Simulation summary

compound, symmetry, case, method, remark, result
β-Si3N4, P6_3/m, boron-magnesium pair (B_Si–Mg_Si), DFT (r2SCAN), -, metastable (0/-) thermodynamic transition level above the valence band edge 0.20 eV; metastable (-/2-) thermodynamic transition level above the valence band edge 0.74 eV
monoclinic HfO2, P2_1/c, calcium-indium pair (Ca_Hf–In_Hf), hybrid DFT (HSE06), the host may rearrange around Ca_Hf–In_Hf(-1), metastable (-/2-) thermodynamic transition level above the valence band edge 2.12 eV; metastable (-/2-) thermodynamic transition level below the conduction band edge 3.57 eV
β-Ga2O3, C2/m, aluminum-vacancy pair (Al_Ga–V_O), hybrid DFT (HSE06), Al_Ga–v_O(+2) has rearranged away from the named sites, metastable (2+/+) thermodynamic transition level above the valence band edge 3.48 eV; metastable (2+/+) thermodynamic transition level below the conduction band edge 0.70 eV